Calculated properties

When AlB2-type tungsten diboride is calculated with r2SCAN meta-GGA, the density of states within about 0.4 eV of the Fermi level is 0.429 states/eV per atom. We ran r²SCAN+SOC on GaAgSc (#194) and found that its density of states within about 0.4 eV of the Fermi level is 0.624 states/eV per atom. When Ga4Sb3As (Cm) is calculated with DFT (PBEsol), the density of states within about 0.4 eV of the Fermi level is 0.055 states/eV per atom, the highest zone-centre vibration of the computed cell is 234.5 cm⁻¹ and the energy of mixing from GaAs and GaSb in the P63mc structure is 22.87 meV/atom. We ran r2SCAN meta-GGA on Al₈Ga₃La₃ (#71) and found that its density of states within about 0.4 eV of the Fermi level is 0.318 states/eV per atom. We ran r2SCAN meta-GGA on PtGdCdGe₂ (#22) and found that its density of states within about 0.4 eV of the Fermi level is 0.244 states/eV per atom, its spin polarisation near the Fermi level is -9.01 % and its largest spin moment on one atom is 7.130 μB. We ran rev-vdW-DF2 on primitive tetragonal Rh₄YB₄ and found that its density of states within about 0.4 eV of the Fermi level is 0.419 states/eV per atom. When NiPt₂Pd₂Fe₃ (#107) (SL with (m, n) = (1, 1)) is calculated with mBEEF, the density of states within about 0.4 eV of the Fermi level is 0.621 states/eV per atom, the spin polarisation near the Fermi level is -54.21 % and the largest spin moment on one atom is 3.398 μB. We ran vdW-DF3-opt1 on the Ta_Ti defect in Ti₂CaO₄ (#63) (1-in-12 replacement) and found that its density of states within about 0.4 eV of the Fermi level is 0.428 states/eV per atom. When VWSn (I4/mmm) is calculated with DFT (PBEsol), the density of states within about 0.4 eV of the Fermi level is 0.857 states/eV per atom. When HfTaSb2 (P21) is calculated with mBEEF, the density of states within about 0.4 eV of the Fermi level is 0.477 states/eV per atom and the energy of mixing from HfSb and TaSb in the P213 structure is -5.529 meV/atom. When Al substituting for In in Ti5In3 (P63/mcm) (1 in 12) is calculated with r2SCAN meta-GGA, the density of states within about 0.4 eV of the Fermi level is 1.084 states/eV per atom. We ran DFT (PBEsol) on Al₅Rh₆Ta (#65) and found that its density of states within about 0.4 eV of the Fermi level is 0.578 states/eV per atom. When GaHgNi₂ (#131) is calculated with r2SCAN meta-GGA, the density of states within about 0.4 eV of the Fermi level is 0.534 states/eV per atom. When ordered Sn₀.₅Ge₁.₅Pb₅ (#160) is calculated with HSE06 hybrid DFT, the density of states within about 0.4 eV of the Fermi level is 0.213 states/eV per atom. When the Ni_Pt defect (site 1 of 7) in Pt₇Ru₅ (#8) (1-in-21 replacement) is calculated with HSE03, the density of states within about 0.4 eV of the Fermi level is 0.813 states/eV per atom. When the neutral Mn_Sn defect (8-fold site) in Sn₃Pd₇Mn₂ (#139) (cell size N_atoms = 24) is calculated with r2SCAN meta-GGA, the density of states within about 0.4 eV of the Fermi level is 0.416 states/eV per atom, the spin polarisation near the Fermi level is -8.89 %, the net spin moment of the cell is 22.35 μB and the largest spin moment on one atom is 4.337 μB. We ran DFT (PBEsol) on HfNb2Pd15Si3 (Cmmm) (+1.6% uniaxial strain along [010]) and found that its density of states within about 0.4 eV of the Fermi level is 0.628 states/eV per atom, its energy relative to the unstrained cell is 2.187 meV/atom and its uniaxial stress, positive in tension is 2.914 GPa. We ran HISS on the Ag_Ni defect (next to 3 Al, 1 Cu, 3 Ni and 4 Ti) in Al₂CuNi₃Ti₂ (#156) (1-in-12 replacement) and found that its density of states within about 0.4 eV of the Fermi level is 0.331 states/eV per atom. We ran r2SCAN meta-GGA on the neutral Va_C defect (next to 3 V and 3 Zr) in V₃ZrC₄ (#166) (cell size N_atoms = 32) and found that its density of states within about 0.4 eV of the Fermi level is 0.485 states/eV per atom. We ran DFT (PBEsol) on the As_P defect (next to 4 In) in ordered In₀.₈Al₀.₂P₀.₈Sb₀.₂ (#119) (1-in-12 replacement) and found that its density of states within about 0.4 eV of the Fermi level is 0.046 states/eV per atom. When AlGaBSb₃ (#8) is calculated with r2SCAN meta-GGA, the density of states within about 0.4 eV of the Fermi level is 0.045 states/eV per atom and the highest zone-centre vibration of the computed cell is 541.3 cm⁻¹. When the Bi_Sn defect in SnGa₂Ca (#62) (1-in-8 replacement) is calculated with r2SCAN meta-GGA (remark: doubtful), the density of states within about 0.4 eV of the Fermi level is 0.253 states/eV per atom. We ran DFT (PBEsol) on FeCo2B (Pnma) (+2.4% biaxial strain in the (010) plane) and found that its density of states within about 0.4 eV of the Fermi level is 0.932 states/eV per atom, its spin polarisation near the Fermi level is -49.31 %, its largest spin moment on one atom is 2.378 μB, its energy relative to the unstrained cell is 9.007 meV/atom and its mean in-plane stress, positive in tension is 6.628 GPa. We ran DFT (PBEsol) on VWC₂ (#174) and found that its density of states within about 0.4 eV of the Fermi level is 0.409 states/eV per atom, its shear modulus (Hill average) is 140.5 GPa, its Young's modulus (Hill average) is 366.3 GPa, its elastic constant C11 is 479.6 GPa, its elastic constant C12 is 237.2 GPa and its elastic constant C13 is 175.9 GPa. We ran DFT (PBEsol) on Ti₄Zr₃N₇ (#166) and found that its density of states within about 0.4 eV of the Fermi level is 0.371 states/eV per atom, its shear modulus (Hill average) is 178.2 GPa, its Young's modulus (Hill average) is 441.2 GPa, its elastic constant C11 is 498.8 GPa, its elastic constant C12 is 143.2 GPa and its elastic constant C13 is 190.1 GPa. When PtSn₂TaS₈ (#10) (+1% biaxial strain parallel to (001), zero out-of-plane strain) is calculated with DFT-LDA (remark: doubtful: the average over energy may be far from the value at the Fermi level itself, and can even change the other way), the density of states within about 0.4 eV of the Fermi level is 0.237 states/eV per atom. We ran DFT (PBEsol) on the Hf_Sc defect in CoSc₂Mg (#123) (1-in-16 replacement) and found that its density of states within about 0.4 eV of the Fermi level is 0.792 states/eV per atom, its spin polarisation near the Fermi level is -1.09 %, its net spin moment of the cell is 4.257 μB and its largest spin moment on one atom is 0.631 μB. When TaW4 (P-1) is calculated with DFT-LDA, the density of states within about 0.4 eV of the Fermi level is 0.404 states/eV per atom. When ZnCu₂Au (#123) is calculated with LDA (VWN), the density of states within about 0.4 eV of the Fermi level is 0.307 states/eV per atom. When Ga₈Sr₃ (#2) is calculated with HSE06 hybrid DFT, the density of states within about 0.4 eV of the Fermi level is 0.310 states/eV per atom. When Ga₃Y₆O₂ (#139) is calculated with DFT (PBEsol), the density of states within about 0.4 eV of the Fermi level is 0.429 states/eV per atom, the shear modulus (Hill average) is 38.17 GPa, the Young's modulus (Hill average) is 98.60 GPa, the elastic constant C11 is 138.4 GPa, the elastic constant C12 is 61.52 GPa and the elastic constant C13 is 45.31 GPa. When Cu4ZnAl (C2/m) is calculated with r2SCAN meta-GGA (remark: doubtful), the density of states within about 0.4 eV of the Fermi level is 0.255 states/eV per atom.